Simulation summary

DFT (r2SCAN) run on HfW2TiSi4 (Pm) finished: cell volume = 239.5 Å³, number of formula units Z = 2
SOGGA11 run on Ta6W5Ru (Immm) finished: cell volume (24 atoms) = 407.0 Å³
PET-OMat-S (machine-learned potential) run on InAlN2 (Pna21) finished: cell volume = 208.8 Å³, number of atoms in the cell = 16, volume per atom = 13.05 Å³
DFT (r2SCAN) run on Cu2GeO3 (Cc) finished: cell volume (Z = 4) = 298.3 Å³
DFT (r2SCAN) run on BeZnSn2As4 (I-4) finished: cell volume (16 atoms) = 379.4 Å³, volume per atom = 23.71 Å³
DFT-PBEsol run on Ta2W2Cu (I4/mmm) finished: cell volume (10 atoms) = 156.7 Å³
DFT-PBEsol run on Sc3CdC (Pm-3m) finished: cell volume (Z = 1) = 91.80 Å³, volume per atom = 18.36 Å³
rev-vdW-DF2 run on Hf2VS4Se2 (Cm) finished: cell volume = 382.5 Å³, number of atoms in the cell = 18
DFT-PBEsol run on FeCu3Ni3 (R3m) finished: cell volume (hexagonal axes) = 228.5 Å³, number of formula units Z = 3, volume per atom = 10.88 Å³
DFT (r2SCAN) run on SrGdO(BO3) (Pnma) finished: cell volume = 393.4 Å³, number of atoms in the cell = 28
DFT (r2SCAN) run on Mn4Pt2Zn2C (P4/mmm) finished: cell volume = 123.8 Å³, number of formula units Z = 1
r2SCAN+rVV10 run on As2Te2S (R-3m) finished: cell volume (hexagonal axes, 15 atoms) = 384.4 Å³
r2SCAN+rVV10 run on La3GeTe2 (Fddd) finished: cell volume (96 atoms) = 3157 Å³, volume per atom = 32.89 Å³
SevenNet-0 (machine-learned potential) run on La5AgPb3 (P63/mcm) finished: cell volume = 587.1 Å³, number of formula units Z = 2, volume per atom = 32.62 Å³
DFT (r2SCAN) run on Ca3IrAl3Ge2 (P-62m) finished: cell volume (Z = 1) = 181.0 Å³
DFT-PBEsol run on hexagonal Eu2O3 finished: cell volume (5 atoms) = 70.16 Å³
DFT-PBEsol run on α-Sn (Fd-3m) finished: cell volume = 278.2 Å³, number of atoms in the cell = 8
DFT-PBEsol run on DyCd2 (P6/mmm) finished: cell volume = 70.72 Å³, number of formula units Z = 1, volume per atom = 23.57 Å³
DFT (r2SCAN) run on orthorhombic LaInO3 (Pnma) finished: cell volume (Z = 4) = 281.6 Å³, volume per atom = 14.08 Å³
PET-OMat-S (machine-learned potential) run on Mo3WN4 (P-6m2) finished: cell volume = 81.74 Å³, number of atoms in the cell = 8
PBE+U run on CuGaS2 (P63/mmc) finished: cell volume (Z = 2) = 160.8 Å³
DFT-PBEsol run on Ga2Al2N3Sb (Cm) finished: cell volume (Z = 2) = 267.3 Å³, volume per atom = 16.71 Å³
r2SCAN+rVV10 run on HfNF (P4/mmm) finished: cell volume = 39.15 Å³, number of formula units Z = 1
DFT-PBE run on Ba2CaOsO6 (Fm-3m) finished: cell volume = 600.9 Å³, number of atoms in the cell = 40
DFT (r2SCAN) run on V5Ag (P2/m) finished: cell volume (6 atoms) = 83.18 Å³
HSEsol run on Al15BiSb8As8 (C2) finished: cell volume (64 atoms) = 1663 Å³, volume per atom = 25.99 Å³
DFT (r2SCAN) run on NaLuO2 (R-3m) finished: cell volume (hexagonal axes, Z = 3) = 157.3 Å³
PET-OMat-S (machine-learned potential) run on Fe3Se4 (C2/m) finished: cell volume = 230.7 Å³, number of formula units Z = 2
r2SCAN+rVV10 run on GeSe (P63mc) finished: cell volume = 122.9 Å³, number of formula units Z = 2
DFT (r2SCAN) run on KInBr3 (R3) finished: cell volume (hexagonal axes) = 1097 Å³, number of formula units Z = 6
r2SCAN+U run on Fr2NpBr6 (Fm-3m) finished: cell volume = 1444 Å³, number of atoms in the cell = 36
rev-vdW-DF2 run on GaBNP (P3m1) finished: cell volume = 103.6 Å³, number of atoms in the cell = 8, volume per atom = 12.95 Å³